{"formula": "Ge3Si7", "sg": "R3m, No. 160", "xc": "GGA-PBEsol", "conventional cell volume (hexagonal axes) [Å³]": 623.0, "number of formula units Z": 3}
{"formula": "strontium gallium phosphide (Sr3GaP3)", "sg": "Cmce, No. 64", "xc": "r2SCANh", "unit cell volume [Å³]": 1495, "number of formula units Z": 8, "volume per atom [Å³]": 26.69}
{"formula": "Co-Ni-Pt compound Co5Ni3Pt2", "sg": "Amm2, No. 38", "xc": "GGA-PBEsol", "cell volume V (Z = 2) [Å³]": 230.4}
{"formula": "cesium lithium manganese hydride (Cs2LiMnH6)", "sg": "P-3m1, No. 164", "xc": "PET-OMat-S (machine-learned potential)", "unit cell volume (10 atoms) [Å³]": 167.0}
{"formula": "EuSe2 (europium diselenide)", "sg": "I4/mcm, No. 140", "xc": "PBE0", "volume of the conventional unit cell (Z = 4) [Å³]": 324.0}
{"formula": "barium chromium phosphide (BaCr2P2)", "sg": "I4/mmm, No. 139", "xc": "GGA-PBE", "volume of the unit cell [Å³]": 193.9, "number of formula units Z": 2}
{"formula": "GeSi4As", "sg": "R-3m", "xc": "r2SCAN+rVV10", "cell volume V (hexagonal axes, Z = 6) [Å³]": 742.0}
{"formula": "Sr4CuFeGe2O12", "sg": "P4/mmm, No. 123", "xc": "r²SCAN", "unit-cell volume [Å³]": 221.8, "number of formula units Z": 1}